First-principles data

We ran r2SCAN meta-GGA on rhombohedral K2Sn(OH)6 in No. 148 and found that its rms displacement at 298 K (K, c) is 0.127 Å, its rms displacement at 298 K (K, perpendicular to c) is 0.141 Å, its rms displacement at 298 K (Sn, c) is 0.101 Å, its rms displacement at 298 K (Sn, perpendicular to c) is 0.095 Å, its rms displacement at 298 K (O, c) is 0.127 Å and its rms displacement at 298 K (O, perpendicular to c) is 0.119 Å.
When orthorhombic YRh3Si2 in No. 74 is calculated with r2SCAN meta-GGA, the rms displacement at 298 K (Y, a) is 0.088 Å, the rms displacement at 298 K (Y, b) is 0.079 Å, the rms displacement at 298 K (Y, c) is 0.084 Å, the rms displacement at 298 K (Rh, a) is 0.082 Å, the rms displacement at 298 K (Rh, b) is 0.065 Å and the rms displacement at 298 K (Rh, c) is 0.067 Å.
When KCr5S8 in C2/m is calculated with r2SCAN meta-GGA, the rms displacement at 298 K (S, a) is 0.081 Å, the rms displacement at 298 K (S, b) is 0.076 Å and the rms displacement at 298 K (S, c) is 0.083 Å.
We ran r2SCAN+rVV10 on trigonal HfZr2Se6 in No. 164 and found that its rms displacement at 298 K (Hf, c) is 0.108 Å, its rms displacement at 298 K (Hf, perpendicular to c) is 0.079 Å, its rms displacement at 298 K (Zr, c) is 0.114 Å, its rms displacement at 298 K (Zr, perpendicular to c) is 0.081 Å, its rms displacement at 298 K (Se, c) is 0.087 Å and its rms displacement at 298 K (Se, perpendicular to c) is 0.083 Å.
When monoclinic Sr8Fe2Ru2O13 in No. 12 is calculated with r2SCAN+U, the rms displacement at 298 K (Ru, a) is 0.073 Å, the rms displacement at 298 K (Ru, b) is 0.062 Å, the rms displacement at 298 K (Ru, c) is 0.066 Å, the rms displacement at 298 K (O, a) is 0.099 Å, the rms displacement at 298 K (O, b) is 0.080 Å and the rms displacement at 298 K (O, c) is 0.094 Å.
We ran r2SCAN meta-GGA on Ba2CaMgAl2F14 in C2/c and found that its rms displacement at 298 K (Ba, a) is 0.089 Å, its rms displacement at 298 K (Ba, b) is 0.097 Å, its rms displacement at 298 K (Ba, c) is 0.097 Å, its rms displacement at 298 K (Ca, a) is 0.094 Å, its rms displacement at 298 K (Ca, b) is 0.088 Å and its rms displacement at 298 K (Ca, c) is 0.079 Å.